Calculated properties

With r²SCAN, we obtain for the (11$\bar{2}$0) surface plane of Co$_{5}$NiCu (R3m) (t$_{film}$ = 4.9 Å) a mean density of states in a window of roughly ±0.2 eV centred on E$_{F}$ of 0.774 states/eV per atom, a spin polarization near E$_{F}$ of -59.87 % and a max. atomic spin moment m$_{s}$ of 2.123 μB.

Calculations on Ga$_{3}$NPSb (P3m1) with HISS (remark: doubtful) yield a mean density of states in a window of roughly ±0.2 eV centred on E$_{F}$ of 0.068 states/eV per atom.

With PBEsol, we obtain for the (10-10) surface of Ta2AlC MAX phase (P63/mmc) (13.3 Å film) a mean density of states in a window of roughly ±0.2 eV centred on E$_{F}$ of 0.468 states/eV per atom.

With mBEEF, we obtain for TiPd$_{2}$Zn$_{3}$ (P4mm) a mean density of states in a window of roughly ±0.2 eV centred on E$_{F}$ of 0.438 states/eV per atom, a spin polarization near E$_{F}$ of 0.51 % and a max. atomic spin moment m$_{s}$ of 0.560 μB.

With PBEsol, we obtain for ordered TiIn$_{0.5}$Al$_{0.5}$ (P4/mmm) a mean density of states in a window of roughly ±0.2 eV centred on E$_{F}$ of 0.844 states/eV per atom, a ⟨v$_{F}$⟩ of 3.068 10⁵ m/s, a Voigt–Reuss–Hill shear modulus of 66.17 GPa, a Young's modulus E in the Hill approximation of 166.3 GPa, an elastic modulus C$_{11}$ of 213.4 GPa and an elastic modulus C$_{12}$ of 57.93 GPa.

Calculations on gray As (-3% strain applied along the [11$\bar{2}$0] axis) with GAM yield a mean density of states in a window of roughly ±0.2 eV centred on E$_{F}$ of 0.114 states/eV per atom.

Calculations on Ti$_{3}$V$_{2}$N$_{4}$ (C2/m) (4 GPa) with HSE06 yield a mean density of states in a window of roughly ±0.2 eV centred on E$_{F}$ of 0.166 states/eV per atom.

Calculations on Ti$_{3}$S$_{2}$Te$_{4}$ (P3m1) (2 GPa) with rVV10 (remark: doubtful: the average over energy may be far from the value at the Fermi level itself, and can even change the other way) yield a mean density of states in a window of roughly ±0.2 eV centred on E$_{F}$ of 0.500 states/eV per atom.